Simulation summary

We ran SevenNet-0 (machine-learned potential) on Pd5Au2Cu (space group I4/mmm) and found that its elastic constant C44 is 61.56 GPa, its Poisson's ratio (Hill average) is 0.392, its longitudinal speed of sound in a polycrystal is 4.045 km/s, its transverse speed of sound in a polycrystal is 1.708 km/s and its elastic Debye temperature is 229.7 K.